Computed values

CsOH·3H2O in P21/c | r²SCAN+rVV10 | phonon entropy S_ph(50 K): 37 J/(mol K) | phonon entropy S_ph(100 K): 82 J/(mol K) | phonon entropy S_ph(200 K): 148 J/(mol K) | phonon entropy S_ph(298 K): 198 J/(mol K) | phonon entropy S_ph(600 K): 314 J/(mol K) | phonon entropy S_ph(1000 K): 424 J/(mol K)
OsPdAs in No. 216 | PBEsol+DMFT | Sommerfeld constant: 3.036 mJ/(mol K²)
MgNi2Sb in Fm-3m | DFT (r2SCAN) | formation energy relative to the convex hull: 127 meV atom⁻¹ | cohesive energy: 3.59 eV/atom | Fermi-level density of states: 0.39 per eV per atom | unrenormalised electronic heat capacity coefficient: 3.68 mJ/(mol K²) | mass per unit volume: 7.67 g/cm3 | energy of formation including the spin-orbit interaction: -0.198 eV/atom
MgCoSn in No. 129 | PBEsol+DMFT | Sommerfeld constant: 8.325 mJ/(mol K²)
VZn₃ in No. 221 | PET-OMAD-S (machine-learned potential) | softest optical mode frequency at q = 0 (negative if unstable): 155.8 cm-1 | orientation-averaged linear thermal expansion coefficient α_L(300 K): 11.05 ppm/K | macroscopic Grüneisen parameter at 300 K: 1.500 | C_p at 300 K: 94.84 J/(mol K) | entropy at 298.15 K: 123.64 J/(mol K)
TaPd6Au5 in Cmmm | DFT (r2SCAN) | formation energy relative to the convex hull: 0.0 meV atom⁻¹ | cohesive energy: 4.40 eV/atom | Fermi-level density of states: 0.28 per eV per atom | unrenormalised electronic heat capacity coefficient: 8.0 mJ/(mol K²) | mass per unit volume: 15.54 g/cm3 | energy of formation including the spin-orbit interaction: -0.267 eV/atom
Ba₂Ag₄Bi₃Sb in No. 115 | r²SCAN+rVV10 | formation energy relative to the convex hull: 42 meV atom⁻¹ | cohesive energy: 3.24 eV/atom | Fermi-level density of states: 0.34 per eV per atom | unrenormalised electronic heat capacity coefficient: 8.0 mJ/(mol K²) | mass per unit volume: 8.53 g/cm3 | energy of formation including the spin-orbit interaction: -0.473 eV/atom
melt-quenched amorphous 46.8HfO₂-21.3La₂O₃-20.6Al₂O₃-11.3SiO₂ (mol%) | r²SCAN+rVV10 (remark: a learned potential made the glass) | phonon contribution to the entropy at 300 K: 2.41 k_B per atom | E_ZPE: 71.6 meV atom⁻¹
CaAg₂Ga₃ in No. 191 | DFT (r2SCAN) | formation energy relative to the convex hull: 63 meV atom⁻¹ | cohesive energy: 3.00 eV/atom | Fermi-level density of states: 0.27 per eV per atom | unrenormalised electronic heat capacity coefficient: 3.78 mJ/(mol K²) | mass per unit volume: 6.72 g/cm3
SrTiGe₂O₇ in No. 5 | DFT (r2SCAN) | phonon entropy S_ph(50 K): 13 J/(mol K) | phonon entropy S_ph(100 K): 52 J/(mol K) | phonon entropy S_ph(200 K): 136 J/(mol K) | phonon entropy S_ph(298 K): 209 J/(mol K) | phonon entropy S_ph(600 K): 370 J/(mol K) | phonon entropy S_ph(1000 K): 502 J/(mol K)
Ti₂CoZn in No. 123 | PBEsol+DMFT | Sommerfeld constant: 11.084 mJ/(mol K²)
TiZnBi in I4/mmm | DFT (r2SCAN) | formation energy relative to the convex hull: 19 meV atom⁻¹ | cohesive energy: 3.02 eV/atom | Fermi-level density of states: 0.54 per eV per atom | unrenormalised electronic heat capacity coefficient: 3.84 mJ/(mol K²) | mass per unit volume: 8.73 g/cm3 | energy of formation including the spin-orbit interaction: -0.171 eV/atom
CdCl2-type manganese chloride (MnCl2) | r²SCAN+U+rVV10 | isochoric molar heat capacity at 50 K: 20.4 J/(mol K) | isochoric molar heat capacity at 100 K: 46.5 J/(mol K) | isochoric molar heat capacity at 200 K: 65.4 J/(mol K) | isochoric molar heat capacity at 298 K: 70.2 J/(mol K) | isochoric molar heat capacity at 600 K: 73.8 J/(mol K) | isochoric molar heat capacity at 1000 K: 74.4 J/(mol K) [measured: heat capacity = 72.9 J/(mol K) (298 K)]
SrCu₃Al₂ in No. 63 | DFT (r2SCAN) | formation energy relative to the convex hull: 29 meV atom⁻¹ | cohesive energy: 3.72 eV/atom | Fermi-level density of states: 0.41 per eV per atom | unrenormalised electronic heat capacity coefficient: 5.88 mJ/(mol K²) | mass per unit volume: 5.14 g/cm3
L12 TiIr₃(111) slab in No. 221, 4.4 Å thin film | PBEsol+DMFT | Sommerfeld constant: 5.196 mJ/(mol K²)
Ba2FeNbO6 in P63/mmc | r²SCAN+U | phonon entropy S_ph(50 K): 18 J/(mol K) | phonon entropy S_ph(100 K): 65 J/(mol K) | phonon entropy S_ph(200 K): 160 J/(mol K) | phonon entropy S_ph(298 K): 235 J/(mol K) | phonon entropy S_ph(600 K): 391 J/(mol K) | phonon entropy S_ph(1000 K): 514 J/(mol K)
Ag2GaAlSe4 in I-4 | r²SCAN+rVV10 | isochoric molar heat capacity at 50 K: 78.4 J/(mol K) | isochoric molar heat capacity at 100 K: 132.8 J/(mol K) | isochoric molar heat capacity at 200 K: 174.4 J/(mol K) | isochoric molar heat capacity at 298 K: 187.2 J/(mol K) | isochoric molar heat capacity at 600 K: 196.0 J/(mol K) | isochoric molar heat capacity at 1000 K: 198.4 J/(mol K)
LaCu₂Au₄ in No. 139 | DFT (r2SCAN) | formation energy relative to the convex hull: 73 meV atom⁻¹ | cohesive energy: 4.04 eV/atom | Fermi-level density of states: 0.57 per eV per atom | unrenormalised electronic heat capacity coefficient: 9.31 mJ/(mol K²) | mass per unit volume: 13.5 g/cm3 | energy of formation including the spin-orbit interaction: -0.416 eV/atom
Ta2WMo2 in I4mm | PBEsol+DMFT | Sommerfeld constant: 6.725 mJ/(mol K²)
Cu(PF₆)F in No. 74 | DFT (r2SCAN) | isochoric molar heat capacity at 50 K: 40.5 J/(mol K) | isochoric molar heat capacity at 100 K: 74.7 J/(mol K) | isochoric molar heat capacity at 200 K: 128.7 J/(mol K) | isochoric molar heat capacity at 298 K: 163.8 J/(mol K) | isochoric molar heat capacity at 600 K: 204.3 J/(mol K) | isochoric molar heat capacity at 1000 K: 216.9 J/(mol K)
TaRu3 in Pm-3m | PBEsol+DMFT | Sommerfeld constant: 11.612 mJ/(mol K²)
pyrochlore Y₂Pt₂O₇ | DFT (r2SCAN) | phonon entropy S_ph(50 K): 10 J/(mol K) | phonon entropy S_ph(100 K): 44 J/(mol K) | phonon entropy S_ph(200 K): 124 J/(mol K) | phonon entropy S_ph(298 K): 197 J/(mol K) | phonon entropy S_ph(600 K): 359 J/(mol K) | phonon entropy S_ph(1000 K): 492 J/(mol K)
Zr₂AgGa₂ in No. 127 | DFT (r2SCAN) | formation energy relative to the convex hull: 69 meV atom⁻¹ | cohesive energy: 4.50 eV/atom | Fermi-level density of states: 0.53 per eV per atom | unrenormalised electronic heat capacity coefficient: 6.25 mJ/(mol K²) | mass per unit volume: 7.67 g/cm3
CsV3O8 in P21/m | r²SCAN+rVV10, harmonic, at constant volume | constant-volume heat capacity at 298 K (r2SCAN, harmonic approximation): 217 J/(mol K)